DFT results

Compound; Space group; Case; Theory; Remark; Result
Lu2AsTe; P-6m2; -; DFT (PBEsol); -; "mean density of states in a window of roughly ±0.4 eV centred on E_F 0.391 states/eV per atom; highest phonon frequency at q = 0 for the cell used in the calculation 196.4 cm^-1; ΔE vs. P63/mmc order 109.9 meV/atom"
MnHClF2; P21/m; -; r2SCAN+U+rVV10; -; "in-plane electron effective mass 0.50 m0; electron effective mass for density of states calculations 0.49 m0; CB effective density of states at 300 K 8.7e+18 per cm³; gap to the next-higher conduction band in the same spin channel 0.26 eV; m_h* 6.3 m0; in-plane hole effective mass 4.8 m0"
TaTiB2; Amm2; -; r2SCAN meta-GGA; -; "L* 75; colour parameter a* 0.00; color parameter b* 6; CIELAB chroma C* 6"
2H-MoSe2; -; Mo-site vacancy (V_Mo); HSE06 hybrid DFT; "further charges may be stable; The perfect crystal gains by a distortion that a defect or a carrier set off in another calculation, so it is probably unstable at 0 K, and these numbers are for the undistorted form"; "ε(+/0) − E_v 0.14 eV; E_c − ε(+/0) 1.33 eV; ε(0/−) − E_v 0.46 eV; E_c − ε(0/−) 1.01 eV; ε(−/2−) − E_v 1.14 eV; E_c − ε(−/2−) 0.34 eV"
PbSr3Cl8; I4/mmm; -; r2SCAN+rVV10; -; "⟨V_Bader⟩(Sr) 18.6 Å3; ⟨V_Bader⟩(Pb) 23.3 Å3; ⟨V_Bader⟩(Cl) 31.1 Å3"
PbSnTe2; R-3m; -; r2SCAN+rVV10; -; ΔE_f -0.38 eV atom⁻¹
GaZn4Pt2Si; P-62m; -; PET-MAD-S 1.6 (machine-learned potential); -; "v_t (polycrystal) 2.139 km s⁻¹; Debye temperature Θ_D from the average sound velocity 287.8 K"
WTa3S6; R3; +1.6% uniaxial strain along [11-20]; r2SCAN meta-GGA; -; volume per atom 17.6 A^3/atom
ZnErCsSe3; Cmcm; Se-site vacancy (V_Se), site 8f at 0 0.38 0.56; r2SCAN+rVV10 with HSE06 band edges; further charges may be stable; "zero-phonon energy for electron capture at a centre of charge +1 1.86 eV; relaxation energy for electron capture in charge state +1 0.79 eV; average vibrational quantum for electron capture by a centre of charge +1 17 meV; lower bound to the Huang-Rhys S factor for electron capture at a centre in charge state +1 47.6; classical barrier for nonradiative electron capture in the +1 charge state 0.36 eV; luminescence band maximum for radiative capture of an electron by the defect with charge +1 1.07 eV"
Ru2B3; P63/mmc; -; optB88-vdW; -; mean density of states in a window of roughly ±0.4 eV centred on E_F 0.219 states/eV per atom
Ga2Au3Ag2; C2/m; -; r2SCAN meta-GGA; -; electronic DOS at the Fermi energy 0.27 per eV per atom
Sr3O6As; Cmc21; -; HSE06 hybrid DFT; -; largest sphere-integrated O moment magnitude 0.48 μ_B
PdRh5Zr6; Immm; -; r2SCAN meta-GGA; -; "average Bader charge of Zr 1.57 e; average Bader charge of Rh -1.60 e; average Bader charge of Pd -1.45 e"
AgCNTe; Pnnm; -; M06-SX; -; computed smallest direct gap 3.013 eV
Ag2LaSrGe2; P-3m1; -; r2SCAN meta-GGA; metallic, and in good metals electrons carry most of the heat; "electron thermal conductivity k_e at 300 K (WF law) 13 W/(m·K); Pugh's ratio B/G 2.11; longitudinal wave speed c_L 3.89 km s⁻¹; S-wave velocity V_S 2.10 km s⁻¹; mean acoustic wave velocity 2.34 km s⁻¹; T_Debye 238 K; minimum lattice thermal conductivity κ_min 0.53 W/(m·K)"
Zn2SrSi2; I4/mmm; -; r2SCAN meta-GGA; -; "unscreened Drude plasma energy 4.11 eV; lowest principal unscreened plasma frequency 3.33 eV; ħω of the lowest plasmon 13.82 eV; fraction of incident sunlight absorbed by an opaque specimen 50 %; visible transmittance T_vis at a film thickness of 10 nm 20 %; spectral width of the hyperbolic regime 0.00 eV"
InCu2BSe4; I-4; conduction electrons; r2SCAN+SOC; -; "maximum PF/τ at 300 K with a Seebeck coefficient of at least 100 μV/K in magnitude 1.3 ×10¹⁰ W/(m K² s); maximum PF/τ at 600 K with a Seebeck coefficient of at least 100 μV/K in magnitude 3.6 ×10¹⁰ W/(m K² s); maximum PF/τ at 900 K with a Seebeck coefficient of at least 100 μV/K in magnitude 13 ×10¹⁰ W/(m K² s)"
Cu4NiRh2; I4/mmm; -; DFT (PBEsol); -; lowest optical-branch frequency at the BZ center (negative for an imaginary mode) -70.52 cm^-1
Re3S5Se; P3m1; -; r2SCAN+D3(BJ); -; lowest optical-branch frequency at the BZ center (negative for an imaginary mode) 23.04 cm^-1
Sc3P2Se; Immm; -; DFT (PBEsol); -; volume per atom 18.6 A^3/atom
InZnSc3; Cmcm; -; r2SCAN meta-GGA; -; total magnetic moment per atom 0.39 μB per atom
NiRuP4; P2/m; -; r2SCAN meta-GGA; -; "interband ε_2 at 0.5 eV 9.3; interband ε_2 at 0.75 eV 10; interband ε_2 at 1 eV 13; interband ε_2 at 1.25 eV 14; interband ε_2 at 1.5 eV 13; interband ε_2 at 2 eV 14"
Hf5O2N5; C2/m; -; r2SCAN meta-GGA; -; "number of electrons in occupied 5d states per Hf atom 2.0; occupied Hf 5d band center relative to the Fermi level -5.24 eV; number of electrons in occupied 2p states per O atom 4.9; occupied O 2p band center relative to the Fermi level -6.48 eV; number of electrons in occupied 2p states per N atom 4.2; occupied N 2p band center relative to the Fermi level -4.52 eV"
Ta2Li8O9; P-1; Ta-on-Li antisite defect (Ta_Li), site 2i at 0.29 0.63 0.05, in the growth that favours it most; r2SCAN with HSE06 band edges; further charges may be stable; defect formation energy ΔH_D,q (q = -2, E_F = E_V) 13.83 eV